| Crystal | Symmetry | Method | Unit cell volume (6 atoms) [Å³] |
|---|---|---|---|
| NaCaAs | #129 | r²SCAN+rVV10 | 145.5 |